## Pd-alloyed AuIn$_{2}$ (Pd site fraction 3/7 on the Au sublattice)
r2SCAN results
relative formation volume: -0.945 %
formation enthalpy: -0.394 eV/atom
ΔE vs. competing phases: -0.0033 eV/atom

## Ba6PtAu2S in R3
r2SCAN results
E$_{hull}$: 71 meV per atom
cohesive energy (E$_{coh}$): 3.73 eV/atom
total DOS at the Fermi energy: 0.51 per eV per atom
unrenormalized Sommerfeld coefficient γ$_{0}$: 12.0 mJ/(mol K²)
density: 5.74 g/cm3
DFT+SOC formation energy: -0.945 eV/atom

## amorphous Ge16Ag13Te71
r2SCAN+rVV10 results
remark: a learned potential made the glass
vibrational entropy at room temperature: 5.93 k_B per atom
vibrational zero-point energy: 17.9 meV per atom

## OsAc$_{6}$O$_{12}$ in R$\bar{3}$, no. 148
r2SCAN results
entropy of lattice vibrations at 50 K: 57 J/(mol K)
entropy of lattice vibrations at 100 K: 162 J/(mol K)
entropy of lattice vibrations at 200 K: 353 J/(mol K)
entropy of lattice vibrations at 298 K: 504 J/(mol K)
entropy of lattice vibrations at 600 K: 804 J/(mol K)
entropy of lattice vibrations at 1000 K: 1039 J/(mol K)

## Zr$_{8}$C$_{3}$P$_{2}$N$_{3}$ in P$\bar{3}$m1, no. 164
r2SCAN results
E$_{hull}$: 93 meV per atom
cohesive energy (E$_{coh}$): 7.04 eV/atom
total DOS at the Fermi energy: 0.21 per eV per atom
unrenormalized Sommerfeld coefficient γ$_{0}$: 8.0 mJ/(mol K²)
density: 6.45 g/cm3

## Cr$_{2}$MgF$_{12}$ in P$\bar{1}$, no. 2
r2SCAN+U+rVV10 results
entropy of lattice vibrations at 50 K: 30 J/(mol K)
entropy of lattice vibrations at 100 K: 94 J/(mol K)
entropy of lattice vibrations at 200 K: 222 J/(mol K)
entropy of lattice vibrations at 298 K: 328 J/(mol K)
entropy of lattice vibrations at 600 K: 555 J/(mol K)
entropy of lattice vibrations at 1000 K: 738 J/(mol K)

## Ga$_{2}$Pt$_{2}$Rh in Cmmm, no. 65
PBEsol+DMFT results
Sommerfeld parameter γ: 2.650 mJ/(mol K²)

## SnZn$_{3}$Zr$_{2}$ in Fmmm, no. 69
r2SCAN results
E$_{hull}$: 27 meV per atom
cohesive energy (E$_{coh}$): 3.57 eV/atom
total DOS at the Fermi energy: 0.35 per eV per atom
unrenormalized Sommerfeld coefficient γ$_{0}$: 4.92 mJ/(mol K²)
density: 7.54 g/cm3
DFT+SOC formation energy: -0.396 eV/atom

## SrScO(AsO4) in C2/c
r2SCAN results
constant-volume heat capacity (Cv, 50 K): 26.4 J/(mol K)
constant-volume heat capacity (Cv, 100 K): 68.8 J/(mol K)
constant-volume heat capacity (Cv, 200 K): 122.4 J/(mol K)
constant-volume heat capacity (Cv, 298 K): 150.4 J/(mol K)
constant-volume heat capacity (Cv, 600 K): 183.2 J/(mol K)
constant-volume heat capacity (Cv, 1000 K): 192.8 J/(mol K)

## NbZrO$_{3}$N in P2$_{1}$, no. 4
a learned potential, quasi-harmonic to first order, at constant pressure, on a structure that the potential relaxed and DFT didn't results
constant-pressure heat capacity at room temperature from a machine-learning potential: 109.2 J/(mol K)

## NiRh$_{3}$ in P6$_{3}$/mmc, no. 194, P = 8 GPa
PBEsol+DMFT results
Sommerfeld parameter γ: 34.748 mJ/(mol K²)

## Pt$_{7}$Co$_{2}$ in Fmmm, no. 69
PBEsol+DMFT results
Sommerfeld parameter γ: 150.93 mJ/(mol K²)